At the r²SCAN+rVV10 level, the Mössbauer signal from 119Sn nuclei in BaSn₆Te₈ (space group P-3, No. 147) shows a chemical isomer shift of tin relative to SnO₂ or CaSnO₃ of 3.27 mm/s, a QS(Sn) of 0.20 mm/s, an electric field gradient Vzz at Sn of -2.31 ×10²¹ V/m² and an asymmetry parameter η of the Sn EFG tensor of 0.46.